Zr5PtGa2 (space group No. 140) / r2SCAN / electronic density of states at the Fermi level N(E_F): 0.94 per eV per atom
MnCu3 (space group No. 221) / r2SCAN / electronic density of states at the Fermi level N(E_F): 0.45 per eV per atom
Ca2LaNi4Ga2 (space group No. 12) / r2SCAN / electronic density of states at the Fermi level N(E_F): 0.59 per eV per atom
Mg3Ni2Rh (space group P-3m1) / r2SCAN / electronic density of states at the Fermi level N(E_F): 0.19 per eV per atom
Ta6Cu8Be15 (space group No. 225) / r2SCAN / electronic density of states at the Fermi level N(E_F): 0.19 per eV per atom
Ca2NiTaO6 (space group No. 11) / r²SCAN+U / electronic density of states at the Fermi level N(E_F): 0.17 per eV per atom
Sr4ZnIn2 (space group No. 166) / r2SCAN / electronic density of states at the Fermi level N(E_F): 0.79 per eV per atom
TiBi2 (space group No. 70) / r2SCAN / electronic density of states at the Fermi level N(E_F): 0.40 per eV per atom
Ba3In2Si2 (space group Immm) / r2SCAN / electronic density of states at the Fermi level N(E_F): 0.38 per eV per atom
NbIr3Ga2 (space group No. 123) / r2SCAN / electronic density of states at the Fermi level N(E_F): 0.28 per eV per atom
Ti3RhAl2N (space group No. 227) / r2SCAN / electronic density of states at the Fermi level N(E_F): 0.55 per eV per atom
Er2Co3Ge5 (space group No. 15) / r2SCAN / electronic density of states at the Fermi level N(E_F): 0.40 per eV per atom
FeCrN2 (space group No. 122) / r2SCAN / electronic density of states at the Fermi level N(E_F): 0.28 per eV per atom
BaLa2In3 (space group P4/mmm) / r2SCAN / electronic density of states at the Fermi level N(E_F): 0.69 per eV per atom
V2CoRh6 (space group No. 69) / r2SCAN / electronic density of states at the Fermi level N(E_F): 0.70 per eV per atom
LiU2PuS4 (space group No. 10) / r2SCAN / electronic density of states at the Fermi level N(E_F): 0.40 per eV per atom